DFT results

With r2SCAN+rVV10, we obtain for PtS2 (space group Fd-3m) a magnetic moment of 0.00 μB per formula unit. Calculations on CsTlRuF6 (space group F-43m) with TM (remark: another spin order may be lower) yield a magnetic moment of 2.00 μB per formula unit. Calculations on dolomite-type SrSn(BO3)2 (space group R-3) with r2SCAN+U yield a magnetic moment of 0.00 μB per formula unit. Calculations on Ba5Mn5O13 (space group P4/m) with r²SCAN (remark: another spin order may be lower) yield a magnetic moment of 19.00 μB per formula unit.